Computed values

- SnIr6Sc5 in Immm: r2SCAN energy above the hull (EAH) 33 meV/atom, cohesive energy (E_coh) 6.49 eV atom⁻¹, N(EF) 0.32 per eV per atom, bare Sommerfeld coefficient 9.1 mJ/(mol K²), mass density 12.47 g/cm^3, SOC-corrected formation energy -0.948 eV atom⁻¹
- GaNi2Si3 in C222_1: r2SCAN energy above the hull (EAH) 59 meV/atom, cohesive energy (E_coh) 4.68 eV atom⁻¹, N(EF) 0.15 per eV per atom, bare Sommerfeld coefficient 2.10 mJ/(mol K²), mass density 5.78 g/cm^3